{"compound": "β-mercuric iodate", "method": "r²SCAN and r²SCAN+rVV10", "remark": "signs depend on the cell's orientation", "electro-optic tensor element r41 [pm/V]": 1.14, "electro-optic tensor element r63 [pm/V]": -0.47}
{"compound": "CaSnTeO₆", "space_group": "#149", "method": "r2SCAN", "remark": "signs depend on the cell's orientation", "electro-optic tensor element r22 [pm/V]": -0.08, "electro-optic tensor element r41 [pm/V]": -0.04}
{"compound": "silver thiophosphate", "space_group": "#31", "method": "r2SCAN", "remark": "signs depend on the cell's orientation", "electro-optic tensor element r33 [pm/V]": 3.89, "electro-optic tensor element r13 [pm/V]": -2.83, "electro-optic tensor element r51 [pm/V]": -2.00, "electro-optic tensor element r23 [pm/V]": -1.89, "electro-optic tensor element r42 [pm/V]": -1.53}
{"compound": "KAs", "space_group": "P212121", "method": "r²SCAN and r²SCAN+rVV10", "remark": "signs depend on the cell's orientation", "electro-optic tensor element r41 [pm/V]": 2.62, "electro-optic tensor element r52 [pm/V]": 1.60, "electro-optic tensor element r63 [pm/V]": 1.25}
{"compound": "CaScAlSiO₆", "space_group": "#5", "method": "r2SCAN", "remark": "signs depend on the cell's orientation", "electro-optic tensor element r41 [pm/V]": 0.06, "electro-optic tensor element r12 [pm/V]": 0.00}
{"compound": "AgGaSnSe₄", "space_group": "#82", "method": "r²SCAN and r²SCAN+rVV10", "remark": "signs depend on the cell's orientation", "electro-optic tensor element r41 [pm/V]": -6.14, "electro-optic tensor element r63 [pm/V]": -4.74, "electro-optic tensor element r51 [pm/V]": 0.91, "electro-optic tensor element r13 [pm/V]": 0.64}
{"compound": "In₃AlN₄", "space_group": "#8", "method": "r2SCAN", "remark": "signs depend on the cell's orientation", "electro-optic tensor element r21 [pm/V]": -2.70, "electro-optic tensor element r33 [pm/V]": -2.48, "electro-optic tensor element r23 [pm/V]": -2.33, "electro-optic tensor element r62 [pm/V]": -2.25, "electro-optic tensor element r13 [pm/V]": 2.22, "electro-optic tensor element r42 [pm/V]": -2.17}
{"compound": "Ge₃(PO₄)F₃", "space_group": "#1", "method": "r2SCAN", "remark": "signs depend on the cell's orientation", "electro-optic tensor element r13 [pm/V]": 3.76, "electro-optic tensor element r31 [pm/V]": 2.74, "electro-optic tensor element r62 [pm/V]": -2.48, "electro-optic tensor element r42 [pm/V]": 2.10, "electro-optic tensor element r11 [pm/V]": -2.09, "electro-optic tensor element r12 [pm/V]": 2.00}
{"compound": "zinc tantalate", "space_group": "#150", "method": "r2SCAN", "remark": "signs depend on the cell's orientation", "electro-optic tensor element r41 [pm/V]": 0.96, "electro-optic tensor element r11 [pm/V]": 0.88}
{"compound": "AgMg2GaTe4", "space_group": "I-42m", "method": "r²SCAN and r²SCAN+rVV10", "remark": "signs depend on the cell's orientation", "electro-optic tensor element r63 [pm/V]": 3.75, "electro-optic tensor element r41 [pm/V]": 3.43}
{"compound": "MgTi2O5", "space_group": "Cmc21", "method": "r2SCAN", "remark": "signs depend on the cell's orientation", "electro-optic tensor element r33 [pm/V]": -9.45, "electro-optic tensor element r13 [pm/V]": -6.03, "electro-optic tensor element r42 [pm/V]": -0.52, "electro-optic tensor element r51 [pm/V]": 0.14, "electro-optic tensor element r23 [pm/V]": -0.11}
{"compound": "AsTeS₂", "space_group": "#1", "method": "r²SCAN and r²SCAN+rVV10", "remark": "signs depend on the cell's orientation", "electro-optic tensor element r22 [pm/V]": 10.0, "electro-optic tensor element r33 [pm/V]": 3.12, "electro-optic tensor element r62 [pm/V]": 1.75, "electro-optic tensor element r42 [pm/V]": 1.44, "electro-optic tensor element r23 [pm/V]": 1.44, "electro-optic tensor element r12 [pm/V]": 0.74}
{"compound": "BaSi₇P₁₀", "space_group": "#1", "method": "r2SCAN", "remark": "signs depend on the cell's orientation", "electro-optic tensor element r41 [pm/V]": 0.80, "electro-optic tensor element r22 [pm/V]": 0.80, "electro-optic tensor element r12 [pm/V]": 0.54, "electro-optic tensor element r53 [pm/V]": -0.52, "electro-optic tensor element r31 [pm/V]": -0.08, "electro-optic tensor element r61 [pm/V]": 0.06}
{"compound": "BaTiTeO₆", "space_group": "#149", "method": "r2SCAN", "remark": "signs depend on the cell's orientation", "electro-optic tensor element r22 [pm/V]": -4.13, "electro-optic tensor element r41 [pm/V]": 0.81}
{"compound": "Cd₄Se₃S", "space_group": "#31", "method": "r²SCAN and r²SCAN+rVV10", "remark": "signs depend on the cell's orientation", "electro-optic tensor element r33 [pm/V]": 3.72, "electro-optic tensor element r23 [pm/V]": -1.82, "electro-optic tensor element r13 [pm/V]": -1.78, "electro-optic tensor element r51 [pm/V]": -1.73, "electro-optic tensor element r42 [pm/V]": -1.73}
{"compound": "Ba₂CaBi₂", "space_group": "#36", "method": "r²SCAN and r²SCAN+rVV10", "remark": "signs depend on the cell's orientation", "electro-optic tensor element r23 [pm/V]": 4.28, "electro-optic tensor element r42 [pm/V]": 3.30, "electro-optic tensor element r33 [pm/V]": -2.32, "electro-optic tensor element r13 [pm/V]": 1.26, "electro-optic tensor element r51 [pm/V]": 0.25}
{"compound": "Dy₃CuGeS₇", "space_group": "#173", "method": "r2SCAN", "remark": "signs depend on the cell's orientation", "electro-optic tensor element r33 [pm/V]": 0.99, "electro-optic tensor element r13 [pm/V]": -0.72, "electro-optic tensor element r51 [pm/V]": 0.04, "electro-optic tensor element r41 [pm/V]": -0.04}
{"compound": "Ba₂OS", "space_group": "#31", "method": "r²SCAN and r²SCAN+rVV10", "remark": "signs depend on the cell's orientation", "electro-optic tensor element r33 [pm/V]": 6.09, "electro-optic tensor element r51 [pm/V]": -5.54, "electro-optic tensor element r42 [pm/V]": -3.93, "electro-optic tensor element r13 [pm/V]": -3.75, "electro-optic tensor element r23 [pm/V]": -2.38}
{"compound": "FeSi₄As₄", "space_group": "#1", "method": "r2SCAN", "remark": "signs depend on the cell's orientation", "electro-optic tensor element r22 [pm/V]": 0.06, "electro-optic tensor element r43 [pm/V]": -0.06, "electro-optic tensor element r13 [pm/V]": 0.02, "electro-optic tensor element r51 [pm/V]": 0.01, "electro-optic tensor element r42 [pm/V]": 0.01, "electro-optic tensor element r61 [pm/V]": -0.01}
{"compound": "Cu₃NbTe₂S₂", "space_group": "#35", "method": "r2SCAN", "remark": "signs depend on the cell's orientation", "electro-optic tensor element r51 [pm/V]": -1.81, "electro-optic tensor element r33 [pm/V]": 1.56, "electro-optic tensor element r13 [pm/V]": -1.07, "electro-optic tensor element r23 [pm/V]": 0.42, "electro-optic tensor element r42 [pm/V]": 0.30}
{"compound": "Mg₃CdTe₄", "space_group": "#115", "method": "r²SCAN and r²SCAN+rVV10", "remark": "signs depend on the cell's orientation", "electro-optic tensor element r51 [pm/V]": 2.55, "electro-optic tensor element r13 [pm/V]": 2.48}
{"compound": "InAl₂N₃", "space_group": "#36", "method": "r2SCAN", "remark": "signs depend on the cell's orientation", "electro-optic tensor element r33 [pm/V]": -2.13, "electro-optic tensor element r13 [pm/V]": 0.91, "electro-optic tensor element r51 [pm/V]": 0.59, "electro-optic tensor element r23 [pm/V]": 0.47, "electro-optic tensor element r42 [pm/V]": 0.09}
{"compound": "Ag₃TiF₇", "space_group": "#160", "method": "r2SCAN", "remark": "signs depend on the cell's orientation", "electro-optic tensor element r51 [pm/V]": -3.06, "electro-optic tensor element r22 [pm/V]": 2.46, "electro-optic tensor element r33 [pm/V]": 1.70, "electro-optic tensor element r13 [pm/V]": -1.12}
{"compound": "CuZn3InS5", "space_group": "P1", "method": "r2SCAN", "remark": "signs depend on the cell's orientation", "electro-optic tensor element r62 [pm/V]": 0.52, "electro-optic tensor element r51 [pm/V]": -0.42, "electro-optic tensor element r13 [pm/V]": -0.37, "electro-optic tensor element r33 [pm/V]": 0.22, "electro-optic tensor element r32 [pm/V]": 0.19, "electro-optic tensor element r12 [pm/V]": -0.14}